Calculated properties

At the r2SCAN level, a single silver impurity atom in Zr3CuO (space group Cmcm) (remark: it replaces Cu) shows an enthalpy of solution at saturation of 0.36 eV and a volume change of the host lattice of 5.9 Å³ per solute atom.
At the r2SCAN level, a single tin impurity atom in D023-ZrGa3 (space group I4/mmm) (remark: it replaces Ga) shows an enthalpy of solution at saturation of 0.33 eV and a volume change of the host lattice of 7.5 Å³ per solute atom.
According to r2SCAN, a single vanadium impurity atom in D019 WCo3 (remark: it replaces W) has an enthalpy of solution at saturation of 0.07 eV, a volume change of the host lattice of -2.0 Å³ per solute atom and a solute magnetic moment of 0.3 μB.
At the r2SCAN level, a single manganese impurity atom in FeCo3 (space group Fm-3m) (remark: it replaces Co) shows an enthalpy of solution at saturation of -0.04 eV, a volume change of the host lattice of 2.3 Å³ per solute atom and a solute magnetic moment of 3.4 μB.
At the r2SCAN level, a single lanthanum impurity atom in C40 TaSi2 (remark: it replaces Ta) shows an enthalpy of solution at saturation of 5.15 eV, a volume change of the host lattice of 20.2 Å³ per solute atom and a strongest impurity–vacancy binding energy (vacancy on a neighbouring site) of 1.60 eV.
According to r2SCAN, a dilute Al solute in δ-WN (space group P-6m2) (remark: it replaces W) has an enthalpy of solution at saturation of 0.33 eV and a volume change of the host lattice of -2.8 Å³ per solute atom.
According to r2SCAN, a single copper impurity atom in Ga2Ti7O6 (space group C2/m) (remark: it replaces Ga) has an enthalpy of solution at saturation of 0.46 eV and a volume change of the host lattice of -1.6 Å³ per solute atom.
At the r2SCAN+rVV10 level, a single manganese impurity atom in In4As3Se (space group I-42m) (remark: it replaces In) shows an enthalpy of solution at saturation of -0.39 eV, a volume change of the host lattice of -19.0 Å³ per solute atom and a solute magnetic moment of 4.2 μB.
According to r2SCAN+rVV10, a single manganese impurity atom in NiAs-type ScTe (space group P6_3/mmc) (remark: it replaces Sc) has an enthalpy of solution at saturation of 1.21 eV, a volume change of the host lattice of -2.5 Å³ per solute atom and a solute magnetic moment of 4.3 μB.
At the r2SCAN level, the dilute Y_Ta defect in Ta3B2 (space group P4/mbm) shows an enthalpy of solution at saturation of 2.74 eV and a volume change of the host lattice of 7.1 Å³ per solute atom.
At the r2SCAN level, a single silicon impurity atom in Cr2B (space group I4/mcm) (remark: it replaces Cr) shows an enthalpy of solution at saturation of 0.70 eV and a volume change of the host lattice of 0.7 Å³ per solute atom.
According to r2SCAN, a single antimony impurity atom in β-ZrSi (space group Cmcm) (remark: it replaces Si) has an enthalpy of solution at saturation of 1.41 eV and a volume change of the host lattice of 10.3 Å³ per solute atom.